Calculated properties

r²SCAN run on BaCaMnTe3 [#63] finished: mean field temperature = 150 K, Curie Weiss temperature = -195 K, magnon bandwidth = 18 meV, fastest magnon speed = 12 km/s
r²SCAN run on MgInGa2 [#59] finished: resistivity times mean free path along worst axis = 10.3 ×10⁻¹⁶ Ω m²
HSE run on Ag2InGaTe2Se2 [C2], (110) surface, ending in Se over Ga, from the bulk band edges finished: surface electron affinity = 4.69 eV
GGA-PBEsol run on K2LiScI2Br4 [#87], +0.75% biaxial strain in the (110) plane finished: static permittivity = 12.7